formula & symmetry & theory & result \\
\hline
Sr5Si4 & C2/m & PBEsol & volume of the unit cell 511.4 Å³; number of atoms in the cell 18; volume per atom 28.41 Å³ \\
La4YAu5 & P4/mmm & r2SCAN & volume of the unit cell 260.4 Å³; number of atoms in the cell 10 \\